Computed values

Calculations on Cu2 K2 Np1 Se4 [C2/m, #12] with r2SCAN+rVV10 shifted to the HSE06 gap yield a calculated absorption edge offset above Eg of 0.29 eV, a threshold energy for direct absorption of 10 per micrometer of 1.98 eV, an absorption coefficient at 589 nm from direct transitions of 8.6 per μm and a limiting efficiency of a 0.5-micrometre-thick solar cell based on the direct absorption spectrum of 23.2 %.
Calculations on P1 Sb1 Sr2 Zn1 [Cmc21, #36] with r2SCAN+rVV10 shifted to the HSE06 gap yield a calculated absorption edge offset above Eg of 1.29 eV, a threshold energy for direct absorption of 10 per micrometer of 2.21 eV, an absorption coefficient at 589 nm from direct transitions of 6.9 per μm and a limiting efficiency of a 0.5-micrometre-thick solar cell based on the direct absorption spectrum of 6.4 %.
With r2SCAN shifted to the HSE06 gap + spin-orbit coupling, we obtain for Bi2 Ge2 Se5 [P-3m1, #164] a calculated absorption edge offset above Eg of 0.16 eV, a threshold energy for direct absorption of 10 per micrometer of 1.10 eV, an absorption coefficient at 589 nm from direct transitions of 59 per μm and a limiting efficiency of a 0.5-micrometre-thick solar cell based on the direct absorption spectrum of 9.9 %.
Calculations on Cl2 Pt1 S6 [P-1, #2] with r2SCAN+rVV10 shifted to the HSE06 gap yield a calculated absorption edge offset above Eg of 0.42 eV, a threshold energy for direct absorption of 10 per micrometer of 3.59 eV, an absorption coefficient at 589 nm from direct transitions of 0.00 per μm and a limiting efficiency of a 0.5-micrometre-thick solar cell based on the direct absorption spectrum of 4.7 %.
Calculations on Al2 Ni2 Se5 [P-3m1, #164] with r2SCAN+rVV10 shifted to the HSE06 gap yield a calculated absorption edge offset above Eg of 0.41 eV, a threshold energy for direct absorption of 10 per micrometer of 2.49 eV, an absorption coefficient at 589 nm from direct transitions of 0.00 per μm and a limiting efficiency of a 0.5-micrometre-thick solar cell based on the direct absorption spectrum of 14.8 %.
With r2SCAN+rVV10 shifted to the HSE06 gap, we obtain for C7H9N3O4 [P-1, #2] a calculated absorption edge offset above Eg of 0.17 eV, a threshold energy for direct absorption of 10 per micrometer of 3.02 eV, an absorption coefficient at 589 nm from direct transitions of 0.00 per μm and a limiting efficiency of a 0.5-micrometre-thick solar cell based on the direct absorption spectrum of 4.1 %.
With r2SCAN+rVV10 shifted to the HSE06 gap, we obtain for SbTeBr [P3m1] a calculated absorption edge offset above Eg of 0.31 eV, a threshold energy for direct absorption of 10 per micrometer of 1.99 eV, an absorption coefficient at 589 nm from direct transitions of 13 per μm and a limiting efficiency of a 0.5-micrometre-thick solar cell based on the direct absorption spectrum of 25.8 %.
Calculations on Cl1 Sb1 Se1 [Pnma, #62] with r2SCAN+rVV10 shifted to the HSE06 gap yield a calculated absorption edge offset above Eg of 0.17 eV, a threshold energy for direct absorption of 10 per micrometer of 2.99 eV, an absorption coefficient at 589 nm from direct transitions of 0.00 per μm and a limiting efficiency of a 0.5-micrometre-thick solar cell based on the direct absorption spectrum of 13.9 %.
With r2SCAN shifted to the HSE06 gap, we obtain for As1 Cr1 Fe1 O3 Sr2 [P4/nmm, #129] a calculated absorption edge offset above Eg of 0.11 eV, a threshold energy for direct absorption of 10 per micrometer of 2.20 eV, an absorption coefficient at 589 nm from direct transitions of 3.7 per μm and a limiting efficiency of a 0.5-micrometre-thick solar cell based on the direct absorption spectrum of 28.4 %.
Calculations on Cr1 Na2 S4 Sc1 [P2/m, #10] with r2SCAN shifted to the HSE06 gap yield a calculated absorption edge offset above Eg of 0.31 eV, a threshold energy for direct absorption of 10 per micrometer of 2.86 eV, an absorption coefficient at 589 nm from direct transitions of 0.00 per μm and a limiting efficiency of a 0.5-micrometre-thick solar cell based on the direct absorption spectrum of 8.6 %.
With r2SCAN shifted to the HSE06 gap, we obtain for Am1 Na6 O6 [R-3, #148] a calculated absorption edge offset above Eg of 0.04 eV, a threshold energy for direct absorption of 10 per micrometer of 3.25 eV, an absorption coefficient at 589 nm from direct transitions of 0.00 per μm and a limiting efficiency of a 0.5-micrometre-thick solar cell based on the direct absorption spectrum of 5.7 %.
Calculations on FrRb2Ag3P2 [R-3m] with r2SCAN+rVV10 shifted to the HSE06 gap yield a calculated absorption edge offset above Eg of 0.03 eV, a threshold energy for direct absorption of 10 per micrometer of 2.43 eV, an absorption coefficient at 589 nm from direct transitions of 3.4 per μm and a limiting efficiency of a 0.5-micrometre-thick solar cell based on the direct absorption spectrum of 23.6 %.
With r2SCAN+rVV10 shifted to the HSE06 gap, we obtain for Ba1 In1 Na1 Se3 [Cmcm, #63] a calculated absorption edge offset above Eg of 0.06 eV, a threshold energy for direct absorption of 10 per micrometer of 3.57 eV, an absorption coefficient at 589 nm from direct transitions of 1.6 per μm and a limiting efficiency of a 0.5-micrometre-thick solar cell based on the direct absorption spectrum of 20.7 %.
Calculations on Bi2 O5 Sr2 [Ima2, #46] with r2SCAN shifted to the HSE06 gap + spin-orbit coupling yield a calculated absorption edge offset above Eg of 0.10 eV, a threshold energy for direct absorption of 10 per micrometer of 3.11 eV, an absorption coefficient at 589 nm from direct transitions of 0.00 per μm and a limiting efficiency of a 0.5-micrometre-thick solar cell based on the direct absorption spectrum of 15.9 %.
Calculations on CaThP2 [R-3m] with r2SCAN+rVV10 shifted to the HSE06 gap yield a calculated absorption edge offset above Eg of 0.46 eV, a threshold energy for direct absorption of 10 per micrometer of 1.47 eV, an absorption coefficient at 589 nm from direct transitions of 24 per μm and a limiting efficiency of a 0.5-micrometre-thick solar cell based on the direct absorption spectrum of 17.8 %.
Calculations on Bi2Sn2Se5 [P-3m1] with r2SCAN+rVV10 shifted to the HSE06 gap yield a calculated absorption edge offset above Eg of 0.22 eV, a threshold energy for direct absorption of 10 per micrometer of 1.19 eV, an absorption coefficient at 589 nm from direct transitions of 55 per μm and a limiting efficiency of a 0.5-micrometre-thick solar cell based on the direct absorption spectrum of 16.7 %.